r2SCAN gives the 119Sn Mössbauer resonance in Mg5GaSn4 in #123 an average Mössbauer isomer shift (IS) referenced to CaSnO3 or SnO2 of 2.45 mm/s.